Calculated properties

compound, space group, functional, remark, result
NiAs-type NbS, P63/mmc, PET-MAD-S 1.6 (machine-learned potential), -, cell volume (Z = 2) 62.66 Å³
HgSO4, Pmn21, HSE06+D3, -, unit cell volume 151.6 Å³; number of atoms in the cell 12; volume per atom 12.63 Å³
SnInCuTe₃Se, P1, HSE, -, volume of the conventional unit cell 222.5 Å³; number of atoms in the cell 7
CuMo₇Ti₂Ge₅C₆, P31m, r²SCAN, -, unit cell volume (21 atoms) 275.7 Å³
WRuNb₂O₈, P-1, MACE-MPA-0 (machine-learned potential), -, cell volume (Z = 1) 131.6 Å³; volume per atom 10.97 Å³
SrB₅C, P4mm, r²SCAN, -, unit cell volume (7 atoms) 68.74 Å³
MoSrBaO₄, I4mm, DFT-LDA, -, unit cell volume (14 atoms) 199.3 Å³
MgLi, P4/mmm, PET-MAD-S 1.6 (machine-learned potential), doubtful, cell volume (Z = 1) 40.36 Å³
Mn₂OSe, Pna2₁, r²SCAN, -, volume of the conventional unit cell 282.1 Å³; number of atoms in the cell 16; volume per atom 17.63 Å³
Bi₂Tl, P6/mmm, PW91, -, unit cell volume (3 atoms) 100.2 Å³
Ag₂CaGeS₄, I222, GGA-PBEsol, -, unit cell volume 335.3 Å³; number of atoms in the cell 16
AgCs₅I₄, I4/mmm, GGA-PBEsol, -, unit-cell volume 1102 Å³; number of formula units Z 2; volume per atom 55.10 Å³
SnCdSbP, I2₁2₁2₁, r2SCAN+rVV10, -, unit cell volume 471.8 Å³; number of atoms in the cell 16
AlNiZr₂, Pmm2, optB86b-vdW, -, volume of the unit cell (Z = 1) 71.27 Å³
sodium hydrogen selenide, R-3m, PBEsol+D3, -, "unit cell volume (hexagonal axes, 18 atoms) 326.7 Å³"
CdGeFe₄O₈, F-43m, MACE-MPA-0 (machine-learned potential), -, unit cell volume (56 atoms) 663.4 Å³